At the HSE level, orthorhombic Sc₂CrTeO₈ (space group No. 65) shows a calculated bandgap energy of 2.2 eV. According to SevenNet-l3i5 (machine-learned potential), orthorhombic CePdIn₂ (space group No. 63) has a formation energy of -0.6 eV/atom. According to r²SCAN, rhombohedral Pb₄ZnS₄Se (space group No. 160) has a lowest zone-center optical phonon frequency (negative if imaginary) of -39.30 cm⁻¹. At the r²SCAN level, Na2K3Br5 (space group C2/m) (on the lattice of Na2Tl3Br5) shows a lowest zone-center optical phonon frequency (negative if imaginary) of 39.63 cm⁻¹, an average high-frequency dielectric constant of 2.535 and a mean long-wavelength refractive index of 1.592. At the r²SCAN level, a (101)-oriented surface of tetragonal CdBeO₂ (space group No. 122) (outermost layer a half-occupied layer of O, subsurface Cd) shows an outward relaxation of surface O atoms relative to the slab center of 0.01 angstrom. At the r2SCAN+D3(BJ) level, tetragonal KLi₂F₃ (space group No. 139) shows a lowest zone-center optical phonon frequency (negative if imaginary) of 112.6 cm⁻¹, an average high-frequency dielectric constant of 1.998, a mean long-wavelength refractive index of 1.414 and a signed birefringence (nε − nω) of 0.001. According to r²SCAN, tetragonal CrCoIr₆ (space group No. 123) has a slope of ln(magnetic moment) vs. ln(volume) of 1.94 and a bulk modulus −V(∂P/∂V) of 310 GPa. According to optB86b-vdW, tetragonal TiTa₂Nb₃ (space group No. 123) has an average DOS within approximately ±0.2 eV of the Fermi level of 1.694 states/eV per atom. At the r²SCAN level, rhombohedral Ta₆Al₇ (space group No. 166) shows an average volume of tantalum atoms by Bader partitioning of 18.5 Å³ and an average volume of aluminum atoms by Bader partitioning of 14.0 Å³. According to HSE06 with spin–orbit coupling, electrons in the conduction band of tetragonal NaCuTe (space group No. 129) has a Seebeck coefficient S at T = 300 K and doping concentration 1e+18 cm⁻³ of -244 μV K⁻¹, a Seebeck coefficient S at T = 300 K and doping concentration 1e+19 cm⁻³ of -90 μV K⁻¹ and a Seebeck coefficient S at T = 300 K and doping concentration 1e+20 cm⁻³ of -28 μV K⁻¹. According to MS1, B2 PtAl (space group No. 221) has an average DOS within approximately ±0.2 eV of the Fermi level of 0.330 states/eV per atom and an average band velocity magnitude at EF of 9.484 10⁵ m/s. According to r²SCAN, tetragonal LaScPt (space group No. 129) has a wavelength of the reflectance dip of 420 nm and a dip reflectivity R_dip of 35 %.